Calculated properties

According to HISS+SOC, Ga2LaNi4Y in P-6m2 has a volume of the unit cell (Z = 1) of 136.3 Å³ and a volume per atom of 17.04 Å³.
At the r²SCAN level, body-centered cubic platinum shows a volume of the unit cell of 30.96 Å³ and a number of atoms in the cell of 2.